DFT results

KNbTe2 (space group P21/m), (10-1) surface
functional: r2SCAN+rVV10
work function φ: 3.30 eV

Ti3Mo (space group P4/nmm)
functional: EAM (force field)
lowest zone-center optical phonon frequency (negative if imaginary): 88.13 cm-1

TaPtTl (space group F-43m)
functional: LDA
cell volume per atom: 19.8 Å³ per atom

ScGaCu2O4 (space group P-6m2, no. 187), 2 + 2 superlattice
functional: PET-MAD-S 1.6 (machine-learned potential)
Hill shear modulus: 55.59 GPa
VRH Young's modulus: 149.1 GPa
Voigt-Reuss-Hill Poisson ratio ν_VRH: 0.341
longitudinal wave velocity of the polycrystalline aggregate: 6.543 km s⁻¹
aggregate shear-wave velocity VS: 3.217 km s⁻¹
elastic Debye temperature θD: 472.2 K

(110)-oriented MgSc2Zn surface (space group P4/mmm, no. 123), 7.0 Å film
functional: HSE
work function φ: 3.62 eV

In (space group Cmcm)
functional: sX-LDA
remark: doubtful: it includes the strain energy of another functional's geometry
energy per atom referenced to the I4/mmm structure: 9.26 meV atom⁻¹

BiScTe3 (space group R3m, no. 160)
functional: r2SCAN+rVV10
net magnetic moment μ: 0.00 μ_B/atom

AlMoN2 (space group Pmma, no. 51)
functional: MACE-MPA-0 (machine-learned potential)
remark: without LO-TO splitting
highest phonon wavenumber at q = 0 (without LO–TO splitting): 616 cm-1